DFT results

r2SCAN gives tetragonal In8PdCe2 (space group P4/mmm) a DOS(E_F) of 0.49 per eV per atom.
r2SCAN gives tetragonal Pt15Mn4Ta (space group P4/mmm) a DOS(E_F) of 0.64 per eV per atom.
r2SCAN gives monoclinic SnPd8Sb2 (space group C2/m) a DOS(E_F) of 0.37 per eV per atom.
r2SCAN gives cubic ZnCo4Hf (space group F-43m) a DOS(E_F) of 1.11 per eV per atom.
r2SCAN gives Ce5SmN6 (space group C2/m) a DOS(E_F) of 0.87 per eV per atom.
r²SCAN+rVV10 predicts that orthorhombic Y7SbAs5 (space group Cmcm) has a DOS(E_F) of 0.28 per eV per atom.
r2SCAN predicts that monoclinic InIr2Y4Ge4 (space group C2/m) has a DOS(E_F) of 0.51 per eV per atom.
r2SCAN predicts that monoclinic SnZn2Ni8 (space group C2/m) has a DOS(E_F) of 0.72 per eV per atom.
r2SCAN predicts that tetragonal Au4Mg2LaCa (space group P4/mmm) has a DOS(E_F) of 0.58 per eV per atom.
r2SCAN gives tetragonal Ag3Mg2Ca (space group P4/mmm) a DOS(E_F) of 0.38 per eV per atom.
r²SCAN+rVV10 gives monoclinic Bi4Rh2Ca3 (space group C2/m) a DOS(E_F) of 0.43 per eV per atom.